monoclinic CuZnGaTe3 (Cm)
functional: r2SCAN+rVV10
magnetic moment: 0.00 μB per formula unit

trigonal CdCr2SiO6 (P-3m1)
functional: GGA-PBEsol
remark: another spin order may be lower
magnetic moment: 4.13 μB/formula unit

monoclinic Zn16Sn8O31Se (Cm)
functional: r2SCANh
net magnetic moment: 0.00 μB/formula unit

tetragonal Ba2Mn3As2O2 (I-4m2)
functional: HISS
remark: another spin order may be lower
total magnetic moment per formula unit: 5.00 μB

triclinic Cs4MnW4Tc3O18F6 (P1)
functional: r2SCAN+U
remark: the magnetic order is undecided
net moment: 10.00 μB/formula unit

cubic Nb4Rh4Bi3Sb (P-43m)
functional: DFT-LDA
magnetic moment per formula unit: 0.00 μB

orthorhombic PtGeSe (Pmn21)
functional: r²SCAN
magnetic moment per formula unit: 0.00 μB

MgV2O4 (P1)
functional: r2SCAN+U
magnetic moment: 1.00 μB per formula unit